Simulation summary

Formula & Symmetry & Theory & Calculated electronic band gap [eV] \\
\hline
orthorhombic ZrGaSi$_2$ & No. 65 & r2SCAN & 0.00 \\